crystal & symmetry & system & functional & remark & result \\
\hline
Ba2CuGeSi2 & Pmm2, orthorhombic & - & r2SCAN+rVV10 & - & modulus of rigidity 39 GPa; tensile modulus 95 GPa \\
Sr3P2O8(01-15)/Ba2ZnN2(110) & - & - & r2SCAN+rVV10 with HSE06 band edges & - & valence-band offset (Sr3P2O8 minus Ba2ZnN2) -3.36 eV; conduction-band offset (Sr3P2O8 minus Ba2ZnN2) 2.99 eV \\
Bi2P4O13 & C2/c, monoclinic & V_O, Wyckoff position 8f (0.11, 0.49, 0.39) & DD-RSH-CAM & - & trap level E_t − E_v (2+/0) 4.62 eV; trap depth E_c − E_t (2+/0) 3.59 eV; trap level E_t − E_v (0/-) 6.05 eV; trap depth E_c − E_t (0/-) 2.15 eV; trap level E_t − E_v (-/2-) 7.49 eV; trap depth E_c − E_t (-/2-) 0.71 eV \\
CuCoGaO4 & Imma, orthorhombic & - & r2SCAN+U & - & rms displacement of Cu along the a axis at 298 K 0.059 Å; root-mean-square displacement of copper atoms along b at 298 K 0.061 Å; r.m.s. amplitude of thermal vibration of Cu along the c-axis at T = 298 K 0.059 Å; rms displacement of Co along the a axis at 298 K 0.068 Å; root-mean-square displacement of cobalt atoms along b at 298 K 0.069 Å; r.m.s. amplitude of thermal vibration of Co along the c-axis at T = 298 K 0.065 Å \\
P-copper tungsten sulfide & - & - & r2SCAN+rVV10 & - & elastic constant C11 119 GPa; elastic constant C12 13.5 GPa; elastic constant C13 8.5 GPa; elastic constant C33 27.5 GPa; elastic constant C44 9.5 GPa; elastic constant C66 20.5 GPa \\
LiBiF4 & I41/a & - & DFT (r2SCAN) & - & Pugh's ratio B/G 2.95; longitudinal sound velocity 4.28 km/s; transverse speed of sound 2.07 km/s; average speed of sound 2.32 km/s; θ_Debye 294 K; glass limit of κ_lat 0.85 W/m·K \\
Ca4P2Te & I-42d, tetragonal & - & r2SCAN and r2SCAN+rVV10 & - & largest electro-optic tensor element r_ij 1.46 pm/V; maximum electro-optic figure of merit n³r 30.7 pm/V; maximum electro-optic figure of merit n³r/ε (ε along the field) 1.71 pm/V \\
BaAg2SiS3Se & Cm, monoclinic & - & BLYP & - & atomic volume 26.2 Å^3/atom \\
MgCo & Fd-3m, cubic & Co_Mg⁰, 24-atom cell, Co-rich growth conditions & hybrid DFT (HSE06) & doubtful: it includes the strain energy of another functional's geometry & ΔE_f -0.58 eV \\
Pd2Au4Bi3 & C2/m, monoclinic & - & DFT (r2SCAN) & - & imaginary part of the dielectric constant due to interband transitions at 0.5 eV 84; imaginary part of the dielectric constant due to interband transitions at 0.75 eV 50; imaginary part of the dielectric constant due to interband transitions at 1 eV 38; imaginary part of the dielectric constant due to interband transitions at 1.25 eV 26; imaginary part of the dielectric constant due to interband transitions at 1.5 eV 19; imaginary part of the dielectric constant due to interband transitions at 2 eV 22 \\
Na2Mg(SO3)2·2H2O & P-1, triclinic & - & r2SCAN+rVV10 & - & Pugh's ratio B/G 1.90; longitudinal sound velocity 4.98 km/s; transverse speed of sound 2.77 km/s; average speed of sound 3.08 km/s; θ_Debye 412 K; glass limit of κ_lat 1.2 W/m·K \\
Cu2MoO5 & C2/m, monoclinic & - & r2SCAN+U & - & enthalpy of formation -1.35 eV atom⁻¹ \\
C16H15NO2 & P-1, triclinic & - & r2SCAN+rVV10 & - & Pugh's ratio B/G 2.36; longitudinal sound velocity 3.46 km/s; transverse speed of sound 1.80 km/s; average speed of sound 2.01 km/s; θ_Debye 286 K; glass limit of κ_lat 0.89 W/m·K \\
Ag3NbSeTe3 & R3m & on the lattice of K3NbSeTe3 & r2SCAN+D3(BJ) & doubtful & direction-averaged optical dielectric constant 6.824; directionally averaged long-wavelength refractive index 2.612 \\
P-copper(I) tetrathiomolybdate & - & V_S, in the growth regime where the defect forms most readily & r2SCAN+rVV10 with HSE06 band edges & - & formation energy with the Fermi level at midgap 2.69 eV \\
CsYPuI6 & P312, trigonal & - & r2SCAN+rVV10 & - & shortest Y–I bond length 3.04 Å; shortest Pu–I bond length 3.20 Å; shortest Cs–I bond length 3.75 Å \\
Y4Te3Se2S2 & C2/m & - & r2SCAN+rVV10 & has imaginary modes & softest phonon mode frequency (negative if unstable) -8 cm^-1; ω_max 316 cm^-1; zone-center wavenumber ν_LO of the highest longitudinal mode 316 cm^-1 \\
ScMn4P2 & P4_2/mnm, tetragonal & - & DFT (r2SCAN) & - & average spin moment per Mn atom including induced moments 2.65 Bohr magnetons \\
TBCCO-2234 (Tl-2234) & - & - & hybrid DFT (HSE06) & - & max abs(m) in Cu atomic spheres 0.65 Bohr magnetons \\
Mo4O4(PO4)5 & Cc, monoclinic & - & r2SCAN+U & - & E_hull 5 meV atom⁻¹; mass per unit volume 3.21 g cm⁻³ \\
FrCoAlF6 & Imma, orthorhombic & - & r2SCAN+U & - & size of the spin moment per cobalt atom with spin-orbit interaction included 2.63 Bohr magnetons \\
FeCo2Ge2 & Pmma, orthorhombic & - & DFT (r2SCAN) & - & atomic volume 12.7 Å^3/atom \\
MgV4S8 & F-43m, cubic & - & DFT (r2SCAN) & - & n(V 3d) per atom summed over filled states 3.7; occupied V 3d band center relative to the valence band maximum -2.13 eV; n(S 3p) per atom summed over filled states 4.7; occupied S 3p band center relative to the valence band maximum -2.92 eV \\
RbHo2Cu3S5 & Cmcm & - & r2SCAN shifted to the HSE06 gap & 4f levels left out & calculated absorption onset relative to the band gap 0.33 eV; energy at which direct absorption first reaches 10 per micrometre 3.10 eV; α_direct at λ = 589 nm 0.00 per μm; ideal solar cell efficiency for a 0.5 μm thick absorber with direct absorption only 7.9 % \\